Within DFT (r2SCAN), Sr2RhAgN [P4/mmm] is found to have a hull distance of 0.0 meV per atom, a cohesive energy of 3.88 eV per atom, a DOS at the Fermi level of 0.40 per eV per atom, an unrenormalized Sommerfeld coefficient γ0 of 4.75 mJ/(mol K²) and a ρ of 5.97 g/cm3. ordered Mo3Ga0.5Al0.5 [Pm-3] was studied in DFT (r2SCAN), where its hull distance equals 0.0 meV per atom, its cohesive energy equals 5.25 eV per atom, its DOS at the Fermi level equals 0.45 per eV per atom, its unrenormalized Sommerfeld coefficient γ0 equals 4.24 mJ/(mol K²) and its ρ equals 9.25 g/cm3. Within DFT (r2SCAN), Sc2TaRh3 [Cmmm] is found to have a hull distance of 73 meV per atom, a cohesive energy of 6.21 eV per atom, a DOS at the Fermi level of 0.74 per eV per atom, an unrenormalized Sommerfeld coefficient γ0 of 10.38 mJ/(mol K²), a ρ of 9.74 g/cm3 and a spin-orbit-corrected formation energy per atom of -0.820 eV per atom. Within DFT (r2SCAN), ordered Hf0.5Zr0.5 [Pmma] is found to have a hull distance of 32 meV per atom, a cohesive energy of 6.02 eV per atom, a DOS at the Fermi level of 0.66 per eV per atom, an unrenormalized Sommerfeld coefficient γ0 of 1.56 mJ/(mol K²), a ρ of 9.77 g/cm3 and a spin-orbit-corrected formation energy per atom of 0.007 eV per atom. Sr2Cu4Ge3Sb [P-4m2] was studied in DFT (r2SCAN), where its hull distance equals 91 meV per atom, its cohesive energy equals 3.70 eV per atom, its DOS at the Fermi level equals 0.39 per eV per atom, its unrenormalized Sommerfeld coefficient γ0 equals 9.1 mJ/(mol K²), its ρ equals 6.58 g/cm3 and its spin-orbit-corrected formation energy per atom equals -0.366 eV per atom. PrGeSi [Imma] was studied in DFT (r2SCAN), where its hull distance equals 47 meV per atom, its DOS at the Fermi level equals 0.37 per eV per atom, its unrenormalized Sommerfeld coefficient γ0 equals 2.61 mJ/(mol K²) and its ρ equals 6.00 g/cm3. Ca2Rh4Sn3Ge [P-4m2] was studied in DFT (r2SCAN), where its hull distance equals 58 meV per atom, its cohesive energy equals 4.61 eV per atom, its DOS at the Fermi level equals 0.48 per eV per atom, its unrenormalized Sommerfeld coefficient γ0 equals 11.2 mJ/(mol K²), its ρ equals 7.44 g/cm3 and its spin-orbit-corrected formation energy per atom equals -0.649 eV per atom. Rh2ZnGa [Pmma] was studied in DFT (r2SCAN), where its hull distance equals 16 meV per atom, its cohesive energy equals 4.46 eV per atom, its DOS at the Fermi level equals 0.28 per eV per atom, its unrenormalized Sommerfeld coefficient γ0 equals 2.68 mJ/(mol K²) and its ρ equals 10.58 g/cm3.